Calculations on Ca3Li4Si2N6 in C2/m (600 K) with r²SCAN yield a median mean free path of heat-carrying phonons of 3.1 nm, a median group speed of heat-conducting phonon modes of 3.6 km/s and a thermal-conductivity-weighted median phonon lifetime of 0.96 ps. With r²SCAN, we obtain for ScAgSi2O6 in C2/c (600 K) a median mean free path of heat-carrying phonons of 1.2 nm, a median group speed of heat-conducting phonon modes of 2.3 km/s and a thermal-conductivity-weighted median phonon lifetime of 0.51 ps. Calculations on SnAl4S7 in Pmn2_1 (600 K) with r²SCAN yield a median mean free path of heat-carrying phonons of 46 nm, a median group speed of heat-conducting phonon modes of 2.2 km/s and a thermal-conductivity-weighted median phonon lifetime of 17 ps. Calculations on BiAlRuO6 in P42nm (at 600 K) with r²SCAN yield a median mean free path of heat-carrying phonons of 33 nm, a median group speed of heat-conducting phonon modes of 3.2 km/s and a thermal-conductivity-weighted median phonon lifetime of 8.0 ps. With r²SCAN, we obtain for stannite SnMgCu2S4 (300 K) a median mean free path of heat-carrying phonons of 130 nm, a median group speed of heat-conducting phonon modes of 2.5 km/s and a thermal-conductivity-weighted median phonon lifetime of 45 ps. Calculations on Al2MgTeS6 in C2/c (600 K) with r²SCAN yield a median mean free path of heat-carrying phonons of 25 nm, a median group speed of heat-conducting phonon modes of 2.7 km/s and a thermal-conductivity-weighted median phonon lifetime of 8.3 ps. Calculations on MnCo2Se4 in C2/m (300 K) with r²SCAN yield a median mean free path of heat-carrying phonons of 14 nm, a median group speed of heat-conducting phonon modes of 2.2 km/s and a thermal-conductivity-weighted median phonon lifetime of 6.6 ps. Calculations on Ba2H3Br in P-3m1 (at 300 K) with r²SCAN yield a median mean free path of heat-carrying phonons of 12 nm, a median group speed of heat-conducting phonon modes of 1.6 km/s and a thermal-conductivity-weighted median phonon lifetime of 7.4 ps.